Computed values

| Compound | Symmetry | Theory | Result |
|---|---|---|---|
| tetragonal Sr2Ti2As2OF2 | I4/mmm, no. 139 | r2SCAN | mean phonon frequency 215 cm-1; Debye temperature of the mean phonon frequency 413 K; widest phonon gap 79 cm-1; zero point energy 40.1 meV/atom; isochoric specific heat at 298 K 0.425 J/(g K) |
| BaMnBiF | P4/nmm | r²SCAN+rVV10 | mean phonon frequency (Ba) 94 cm-1; mean phonon frequency (Mn) 149 cm-1; mean phonon frequency (Bi) 80 cm-1; mean phonon frequency (F) 215 cm-1 |
| monoclinic ScTi2O5 | Cc, no. 9 | r²SCAN+U | mean phonon frequency (Sc) 272 cm-1; mean phonon frequency (Ti) 300 cm-1; mean phonon frequency (O) 428 cm-1 |
| orthorhombic SrCuO2 | - | r2SCAN | mean phonon frequency (Sr) 145 cm-1; mean phonon frequency (Cu) 226 cm-1; mean phonon frequency (O) 373 cm-1 |
| monoclinic Ba3Hf2MoO9 | C2/m, no. 12 | r²SCAN+U | mean phonon frequency (Ba) 104 cm-1; mean phonon frequency (Hf) 167 cm-1; mean phonon frequency (Mo) 250 cm-1; mean phonon frequency (O) 384 cm-1 |
| rhombohedral GaCr3VTe8 | R3m, no. 160 | r²SCAN+rVV10 | mean phonon frequency (Ga) 160 cm-1; mean phonon frequency (Cr) 194 cm-1; mean phonon frequency (V) 168 cm-1; mean phonon frequency (Te) 108 cm-1 |
| NaBaZrF7 | Pnma | r2SCAN | mean phonon frequency (Na) 172 cm-1; mean phonon frequency (Ba) 98 cm-1; mean phonon frequency (Zr) 252 cm-1; mean phonon frequency (F) 285 cm-1 |
| Hf2Mn | Fd-3m | r2SCAN | mean phonon frequency (Hf) 107 cm-1; mean phonon frequency (Mn) 187 cm-1 |
| trigonal DyCrTeO6 | P-31c, no. 163 | r²SCAN+U | mean phonon frequency (Dy) 124 cm-1; mean phonon frequency (Cr) 333 cm-1; mean phonon frequency (Te) 263 cm-1; mean phonon frequency (O) 472 cm-1 |
| Rb2UO2Cl4·2H2O | P-1 | r2SCAN | mean phonon frequency (Rb) 70 cm-1; mean phonon frequency (U) 128 cm-1; mean phonon frequency (O) 368 cm-1; mean phonon frequency (H) 1628 cm-1; mean phonon frequency (Cl) 138 cm-1 |
| orthorhombic Ta2Ni3S8 | Pbam, no. 55 | r2SCAN | mean phonon frequency (Ni) 225 cm-1; mean phonon frequency (Ta) 150 cm-1; mean phonon frequency (S) 294 cm-1 |
| orthorhombic CaY2O4 | Pnma, no. 62 | r2SCAN | mean phonon frequency (Ca) 190 cm-1; mean phonon frequency (Y) 198 cm-1; mean phonon frequency (O) 376 cm-1 |
| BaZn2(PO4)2 | P21/c | r2SCAN | mean phonon frequency (Ba) 94 cm-1; mean phonon frequency (Zn) 189 cm-1; mean phonon frequency (P) 642 cm-1; mean phonon frequency (O) 503 cm-1 |
| orthorhombic TeS | P2_12_12_1, no. 19 | r²SCAN+rVV10 | mean phonon frequency (Te) 95 cm-1; mean phonon frequency (S) 213 cm-1 |
| rhombohedral Bi3InSe6 | R3m, no. 160 | r²SCAN+rVV10 | mean phonon frequency (Bi) 76 cm-1; mean phonon frequency (In) 101 cm-1; mean phonon frequency (Se) 125 cm-1 |
| Ba3CoSb2O9 | P-3m1 | r²SCAN+U | mean phonon frequency 294 cm-1; Debye temperature of the mean phonon frequency 564 K; widest phonon gap 31 cm-1; zero point energy 54.6 meV/atom; isochoric specific heat at 298 K 0.359 J/(g K) |